Simulation summary

At the PET-OMat-S (machine-learned potential) level, MgMnPd6 (I4mm) shows an incompressibility of 130 GPa. According to DFT-r2SCAN, Nd3SbO7 (Cmcm) has an incompressibility of 142 GPa. At the DFT-r2SCAN level, lanthanum disilicate (La2Si2O7) (P1) shows an incompressibility of 127 GPa. According to r2SCAN+U, CoPtRuO6 (P-31c) has an incompressibility of 145 GPa. At the PET-OMat-S (machine-learned potential) level, La2Pt3NiIn2 (P3m1) shows an incompressibility of 86 GPa. According to r2SCAN+D4, TiSiTe (P4/nmm) has an incompressibility of 51 GPa. According to DFT-r2SCAN, TcRh (P-6m2) has an incompressibility of 314 GPa. At the r2SCAN+rVV10 level, C20H16Cl2N4O8Pt (P-1) shows an incompressibility of 18 GPa.